Computed values

Crystal	Symmetry	Functional	Result	measured
Hf4NiCuSb2	Pm, No. 6	r2SCAN	E above hull 45 meV/atom; E_coh per atom 5.37 eV/atom; Fermi-level density of states 0.63 per eV per atom; bare electronic specific heat coefficient γ 11.84 mJ/(mol K²); density ρ 11.56 g/cm3; formation enthalpy with spin-orbit coupling -0.481 eV/atom	-
TaNbGaC	P-6m2, No. 187	r2SCAN	E above hull 9 meV/atom; E_coh per atom 6.80 eV/atom; Fermi-level density of states 0.40 per eV per atom; bare electronic specific heat coefficient γ 3.76 mJ/(mol K²); density ρ 10.32 g/cm3; formation enthalpy with spin-orbit coupling -0.593 eV/atom	-
Y2TiIr3	P6_3/mmc, No. 194	r2SCAN	E above hull 0.0 meV/atom; E_coh per atom 6.70 eV/atom; Fermi-level density of states 0.42 per eV per atom; bare electronic specific heat coefficient γ 5.88 mJ/(mol K²); density ρ 12.19 g/cm3; formation enthalpy with spin-orbit coupling -0.977 eV/atom	-
Y6SiP2S3	C2/m, No. 12	r2SCAN	E above hull 12 meV/atom; E_coh per atom 5.72 eV/atom; Fermi-level density of states 0.25 per eV per atom; bare electronic specific heat coefficient γ 7.1 mJ/(mol K²); density ρ 4.42 g/cm3	-
Y2Pt2Sn	P4/mbm, No. 127	r2SCAN	E above hull 44 meV/atom; E_coh per atom 5.78 eV/atom; Fermi-level density of states 0.44 per eV per atom; bare electronic specific heat coefficient γ 5.25 mJ/(mol K²); density ρ 10.39 g/cm3; formation enthalpy with spin-orbit coupling -1.177 eV/atom	-
La8SiBi5	I-4, No. 82	r²SCAN+rVV10	E above hull 29 meV/atom; E_coh per atom 4.74 eV/atom; Fermi-level density of states 0.81 per eV per atom; bare electronic specific heat coefficient γ 26.7 mJ/(mol K²); density ρ 7.79 g/cm3; formation enthalpy with spin-orbit coupling -1.054 eV/atom	-
CoPt12Sn3	P4/mmm, No. 123	r2SCAN	E above hull 11 meV/atom; E_coh per atom 5.48 eV/atom; Fermi-level density of states 0.48 per eV per atom; bare electronic specific heat coefficient γ 18.1 mJ/(mol K²); density ρ 18.02 g/cm3; formation enthalpy with spin-orbit coupling -0.282 eV/atom	-
SrPdPtIn	R3m, No. 160	r2SCAN	E above hull 62 meV/atom; E_coh per atom 4.25 eV/atom; Fermi-level density of states 0.42 per eV per atom; bare electronic specific heat coefficient γ 4.00 mJ/(mol K²); density ρ 8.73 g/cm3; formation enthalpy with spin-orbit coupling -0.731 eV/atom	-
ErCuIn	P-62m	r2SCAN	E above hull 0.0 meV/atom; Fermi-level density of states 0.35 per eV per atom; bare electronic specific heat coefficient γ 2.46 mJ/(mol K²); density ρ 9.43 g/cm3	-
PaHTeBr	R3m, No. 160	r²SCAN+rVV10	E above hull 4 meV/atom; E_coh per atom 4.41 eV/atom; Fermi-level density of states 0.55 per eV per atom; bare electronic specific heat coefficient γ 5.16 mJ/(mol K²); density ρ 7.33 g/cm3; formation enthalpy with spin-orbit coupling -1.113 eV/atom	-
MgCuAuAl	F-43m, No. 216	r2SCAN	E above hull 89 meV/atom; E_coh per atom 3.50 eV/atom; Fermi-level density of states 0.23 per eV per atom; bare electronic specific heat coefficient γ 2.20 mJ/(mol K²); density ρ 8.49 g/cm3; formation enthalpy with spin-orbit coupling -0.364 eV/atom	-
Ag5Se2F2	C2/m, No. 12	r2SCAN	E above hull 58 meV/atom; E_coh per atom 2.91 eV/atom; Fermi-level density of states 0.35 per eV per atom; bare electronic specific heat coefficient γ 7.38 mJ/(mol K²); density ρ 6.68 g/cm3	-
Ca2Pd2AgAu5	P4/mbm, No. 127	r2SCAN	E above hull 20 meV/atom; E_coh per atom 3.76 eV/atom; Fermi-level density of states 0.25 per eV per atom; bare electronic specific heat coefficient γ 5.8 mJ/(mol K²); density ρ 11.87 g/cm3; formation enthalpy with spin-orbit coupling -0.528 eV/atom	-
Ca5PdPt4	P4/mmm	r2SCAN	E above hull 41 meV/atom; E_coh per atom 4.60 eV/atom; Fermi-level density of states 0.19 per eV per atom; bare electronic specific heat coefficient γ 4.5 mJ/(mol K²); density ρ 8.62 g/cm3; formation enthalpy with spin-orbit coupling -0.820 eV/atom	-
B19′ ZrCu martensite	-	r2SCAN	E above hull 30 meV/atom; E_coh per atom 4.93 eV/atom; Fermi-level density of states 0.84 per eV per atom; bare electronic specific heat coefficient γ 3.98 mJ/(mol K²); density ρ 7.37 g/cm3	ZrCu (amorphous): density 7.3 g/cm³
Ca5Zn2N	Pnma	r2SCAN	E above hull 67 meV/atom; E_coh per atom 2.66 eV/atom; Fermi-level density of states 0.43 per eV per atom; bare electronic specific heat coefficient γ 8.16 mJ/(mol K²); density ρ 2.74 g/cm3	-